At the r²SCAN level, Pd$_3$AuAl$_2$ [No. 11] shows an energy above the convex hull of 0.0 meV/atom, an E$_{coh}$ of 4.56 eV atom⁻¹, a N(E$_F$) of 0.22 per eV per atom, a γ$_{bare}$ of 3.06 mJ/(mol K²), a mass per unit volume of 10.66 g/cm³ and a heat of formation with spin-orbit effects included of -0.745 eV atom⁻¹.